Computed values

r2SCAN+rVV10 predicts that monoclinic C₈H₁₈Si₂ (P2₁/c) has a rate of change of the band gap with pressure of -135 meV/GPa, a computed hydrostatic deformation potential of the gap (dE_g/dlnV) of 1.14 eV, a computed slope of the minimum direct gap vs. ln(V/V0) of 1.14 eV and a hydrostatic bulk modulus of 8.4 GPa.
r2SCAN+U predicts that BaSrNbWO6 (F-43m) has a magnitude of the Sr quadrupole coupling constant of 0.151 MHz, a highest-frequency Sr NQR line of 0.025 MHz, a Nb-site Vzz of -0.34 ×10²¹ V/m², an EFG asymmetry parameter η at the Nb site of 0.00, a magnitude of the Nb quadrupole coupling constant of 2.62 MHz and a highest-frequency Nb NQR line of 0.437 MHz.
PBEsol gives orthorhombic Al₃Ti₂Sc (Cmmm) a formation energy from the elements of -0.38 eV per atom.
r²SCAN gives the interface between ScRu and Si(001) a specific interfacial energy of -0.49 J m⁻².